DFT results

TaSiN3 [C2/c]
functional: r²SCAN
net magnetic moment: 0.00 μB/formula unit

CdGa2SiP4 [I-4]
functional: r²SCAN
net magnetic moment: 0.00 μB/formula unit

YMgRh4Bi2 [P4/mmm]
functional: r²SCAN
net magnetic moment: 0.00 μB/formula unit

MnRhNiAl [Pmmm]
functional: GGA-PBEsol
remark: another spin order may be lower
net magnetic moment: 4.39 μB/formula unit

Li2SrCaF6 [Cm]
functional: HSE06
net magnetic moment: 0.00 μB/formula unit

SbAsS3 [Pnma]
functional: r²SCAN+rVV10
net magnetic moment: 0.00 μB/formula unit

Tl2SiTe2Se [P21/c]
functional: r²SCAN+rVV10
net magnetic moment: 0.00 μB/formula unit

Li2Mg(CO3)2 [R-3]
functional: PBE0
net magnetic moment: 0.00 μB/formula unit

YNi4Pb [F-43m]
functional: r²SCAN
net magnetic moment: 0.00 μB/formula unit

KTaSe3 [P63mc]
functional: r²SCAN+rVV10
net magnetic moment: 0.00 μB/formula unit

Mg4In4SiTe12 [C2]
functional: r²SCAN+rVV10
net magnetic moment: 0.00 μB/formula unit

Li4Ti3Cr2O12 [P-1]
functional: PBE+U
remark: another spin order may be lower
net magnetic moment: 4.0 μB/formula unit

YbLuRh4 [F-43m]
functional: r²SCAN
net magnetic moment: 0.00 μB/formula unit

Co4PdPt3 [Cm]
functional: GGA-PBEsol
remark: another spin order may be lower
net magnetic moment: 9.00 μB/formula unit

FePd2Cu [Fmmm]
functional: r²SCAN
remark: another spin order may be lower
net magnetic moment: 3.93 μB/formula unit

BiOI [P3m1]
functional: r²SCAN+rVV10
net magnetic moment: 0.00 μB/formula unit